Calculated properties

Compound & Space group & Case & Theory & Remark & Result \\
\hline
TmCo6Si4 & P-6m2 & - & DFT (r2SCAN) & - & incompressibility 198 GPa \\
NiLaSi & I4_1md & - & DFT (r2SCAN) & - & centroid of the La-projected phonon DOS 96 cm⁻¹; centroid of the Ni-projected phonon DOS 145 cm⁻¹; centroid of the Si-projected phonon DOS 250 cm⁻¹ \\
BiPt2Sc5 & I4/mcm & - & DFT (r2SCAN) & - & principal plasma energy ratio ħω_p,mid/ħω_p,max 0.79; planar-surface α_s 48 %; light transmittance τ_v of a layer of thickness 10 nm under daylight illumination 39 %; plasmonic FOM (−Re ε/Im ε) at 633 nm 0.07; reflectance (633 nm) 48 %; difference in reflectivity between polarization directions at a wavelength of 633 nm 3 points \\
As2OSeS & P1 & -2.4% biaxial strain in the (010) plane & HSE06+D3(BJ) & - & computed direct band gap 1.466 eV; strain energy 3.410 meV per atom; half-trace of the in-plane stress tensor (compression negative) -1.223 GPa \\
UNa3Cl7 & P1 & - & r²SCAN+U shifted to the HSE06 gap & - & 589 nm refractive index for polarization 45° off the c-axis 1.70; index of refraction at 589 nm along a principal axis tilted 39° from a 1.72; 589 nm refractive index for polarization 51° off the c-axis 1.72 \\
amorphous C42N28Si25H5 at 2.903 g/cm³ & - & - & r²SCAN+rVV10 & a learned potential made the glass; the alloy has partly unmixed & hydrostatic pressure 4.3 GPa \\
chalcopyrite AgInS2 & I-42d & - & HSE06 with spin-orbit coupling where it matters, at 300 K & - & valence-band DOS effective mass m_d* from HSE06 0.86 m_e \\
AlAgSiS4 & I-4 & - & DFT (r2SCAN) & - & maximum squared thickness-shear coupling factor 2.6 %; thin-film piezo coefficient e31f (max.) 0.28 C m⁻²; energy harvesting figure of merit in the optimum orientation 1.2 GPa \\
Ag3F8 & P2_1/c & - & hybrid DFT (HSE06) & - & max. abs. magnetic moment per Ag atom (within atomic spheres) 0.63 μB \\
hexagonal Hf(0001)/trigonal SiO2(10-10) stack & - & - & r²SCAN+rVV10 with HSE06 band edges & this method failed a lab check: a barrier's change between two metals on one substrate & n-type Schottky barrier 2.56 eV; p-type Schottky barrier 5.30 eV \\
CdMgTe2 & Amm2 & - & DFT (r2SCAN) & signs depend on the cell's orientation & d32 coefficient for second-harmonic generation -19.4 pm/V; d31 coefficient for second-harmonic generation 18.9 pm/V; d33 coefficient for second-harmonic generation -2.15 pm/V \\
NpCuBr6 & C2 & - & r²SCAN+rVV10 & - & energy above hull (E_hull) 31 meV per atom; cohesive energy (E_coh) 3.37 eV atom⁻¹; mass per unit volume 5.08 g/cc; E_form (SOC) -1.123 eV atom⁻¹ \\
In3CuP2Te2 & P-4m2 & phosphorus-site oxygen & r²SCAN+rVV10 with HSE06 band edges & further charges may be stable & (0/1-) defect level above the top of the valence band 0.23 eV; (0/1-) defect level below the bottom of the conduction band 0.57 eV \\
Ta5EuK2O15 & Pbam & - & DFT (r2SCAN) & - & 300 K effective density of valence-band states N_V 2.5e+20 cm^-3; splitting between the top valence band and the next same-spin band 0.00 eV; energy offset to the valence-band maximum of the other spin channel 0.10 eV \\
BaLa2Te3 & P-3m1 & - & r²SCAN+rVV10 & - & La quadrupolar coupling constant C_Q (absolute value) 1.90 MHz; maximum lanthanum nuclear quadrupole resonance (NQR) frequency 0.407 MHz \\
SnY2CaO6 & R3 & - & DFT (r2SCAN) & - & second-order elastic constant C11 253 GPa; second-order elastic constant C12 126 GPa; second-order elastic constant C13 87.3 GPa; second-order elastic constant C33 173 GPa; second-order elastic constant C44 65.9 GPa; second-order elastic constant C14 5.3 GPa \\
AgCr2Te4 & Fd-3m & (110) surface, ending in half a plane of Cr over Te & r²SCAN+rVV10 & - & mean of the two principal surface stresses (tension positive) 0.2 N/m \\
AlNa3As2 & Ibam & - & DFT (r2SCAN) & - & net magnetization 0.00 Bohr magnetons per atom \\
ReNd2C2 & Pnma & - & DFT (r2SCAN) & - & imaginary part of the interband dielectric function at 3 eV 10; imaginary part of the interband dielectric function at 5 eV 7.8 \\
LiNi2Co & P4/mmm & on the lattice of CoNi2Zn & PBEsol+DMFT & - & largest long-lived d-shell local moment in the paramagnetic state 1.008 μB; maximum equal-time d-shell moment 1.646 μB; quasiparticle mass enhancement factor m*/m_b 2.412 \\
C12H18F12FeN6Sb2 & R-3 & - & r²SCAN+rVV10 & - & energy above hull (E_hull) 231 meV per atom; cohesive energy (E_coh) 4.41 eV atom⁻¹; mass per unit volume 2.20 g/cc; E_form (SOC) -0.795 eV atom⁻¹ \\
Mg3HfZr2Ir3Al3 & Imm2 & - & hybrid DFT (HSE06) & - & average volume per atom 16.4 Å3/atom \\
Pt3YP & P4mm & - & DFT (r2SCAN) & - & shear modulus 71.8 GPa; Young's modulus E 190 GPa; lateral contraction ratio ν 0.33; mass per unit volume 13.5 g/cc; bulk modulus 183 GPa; elastic anisotropy (universal index) 0.20 \\
SnCs2OS2 & C2/m & - & r²SCAN+rVV10 & - & effective hole mass parallel to b 1.0 m_e; m_h* (18° from c*) 6.2 m_e; m_h at 18° to [100] 14 m_e \\